Computed values

At the r2SCAN level, a (111)-oriented CoNiB surface [Fmmm] shows an electron work function of 4.73 eV. At the HISS level, the (001) surface of FeCo2 [C2/m] (15.8 Å film) shows an electron work function of 3.61 eV. According to r2SCAN, a (10-2)-oriented Li₂Cu₅S₅ surface [C2] has an electron work function of 5.23 eV. According to r2SCAN, a (110)-oriented L12 LuAl₃ surface (LuAl termination above 2 Al) has an electron work function of 3.49 eV. At the optB86b-vdW level, a (101)-oriented Rh₅Zn₄Si surface [P4/mmm] (11.6 Å film) shows an electron work function of 4.37 eV. According to r2SCAN, a (0001)-oriented Zr₅Al₃C surface [P6₃/mcm] (Zr₃Al₃ termination above Zr₂C) has an electron work function of 4.20 eV. At the r2SCAN level, a (001)-oriented BaThTa₄Si₄C₂ surface [P4/mmm] shows an electron work function of 1.49 eV. According to r2SCAN+rVV10, a (10-10)-oriented Ni₃Be₂Si surface [P-3m1] (no spin) has an electron work function of 4.66 eV. At the r2SCAN level, a (111)-oriented L12 Cu₃Al surface shows an electron work function of 4.86 eV. According to r2SCAN, the (20-1) surface of Zr2Cr3Mn [C2/m] (ending in half a plane of Cr over Zr) has an electron work function of 3.22 eV. According to r2SCAN, a (11-20)-oriented PtFeO₂ surface [R-3m] (5.6 Å film) has an electron work function of 4.83 eV. According to r2SCAN+D3(BJ)-ATM, a (100)-oriented YIr₂P₂ surface [P4/nmm] (4.1 Å film) has an electron work function of 4.36 eV. At the r2SCAN level, the (011) surface of MgZr3PdPt2In2 [Amm2] (ending in ZrPdIn over Mg) shows an electron work function of 4.21 eV. According to r2SCAN, a (110)-oriented Ba₃Bi₂O₇ surface [I4/mmm] (half a layer of O termination above Ba₃Bi₂O₃) has an electron work function of 4.44 eV. At the r2SCAN level, a (101)-oriented Zr₂NbZn surface [P4/mmm] (Nb termination above Zr) shows an electron work function of 3.51 eV. At the r2SCAN level, a (100)-oriented Ti₄N surface [C2/m] shows an electron work function of 4.59 eV. According to r2SCAN, a (10-11)-oriented Zr₂CO surface [R-3m] (half a layer of O termination above Zr) has an electron work function of 3.05 eV. At the r2SCAN level, a (101)-oriented η-Ta₂N₃ surface [Pnma] (N termination above N and N) shows an electron work function of 5.18 eV. At the r2SCAN level, the (10-10) surface of Hf5Si3N [P63/mcm] (ending in Si over Hf) shows an electron work function of 4.37 eV. At the r2SCAN level, a (100)-oriented YGa₆ surface [P4/nbm] (half a layer of YGa₂ termination above 2 Ga) shows an electron work function of 4.08 eV. According to r2SCAN, a (101)-oriented NdRhCu surface [Pnma] has an electron work function of 3.03 eV. At the r2SCAN+rVV10 level, a (0001)-oriented Sr₂ZnAl surface [R3m] (Sr termination above ZnAl) shows an electron work function of 2.63 eV. At the r2SCAN level, a (001)-oriented Sc₃RuC₄ surface [C2/m] (Sc termination above 2 C and Ru) shows an electron work function of 2.49 eV. At the PBEsol level, the (110) surface of Sr3MgIn2 [P4/mmm] (8.6 Å film) shows an electron work function of 3.13 eV. According to HSE06, a (010)-oriented Ca₂PdCuAl₄ surface [Amm2] (6.2 Å film) has an electron work function of 3.53 eV. At the r2SCAN level, a (100)-oriented DyFe₂SiC surface [Cmcm] (DyFe₂SiC termination above DyFe₂SiC) shows an electron work function of 4.02 eV. According to r2SCAN, a (110)-oriented Hf₅AlSn₂ surface [I4/mcm] (2 Hf termination above Sn) has an electron work function of 3.87 eV. According to r2SCAN, a (001)-oriented monoclinic Mo₉O₂₆ surface [P2/c] (O termination above O and MoO) has an electron work function of 6.52 eV. According to r2SCAN, the (130) surface of Hf4SiN2 [Cmcm] has an electron work function of 3.62 eV. At the r2SCAN+rVV10 level, a (001)-oriented InTeSe₃ surface [P2₁/m] (Se termination above Te) shows an electron work function of 5.34 eV. At the r2SCAN level, a (001)-oriented CePtAl₂ surface [Cmcm] (Al termination above CePt) shows an electron work function of 3.90 eV. At the r2SCAN level, a (001)-oriented Sr₂Ca₃Ag₂ surface [C2/m] (Ca termination above Ag) shows an electron work function of 2.72 eV.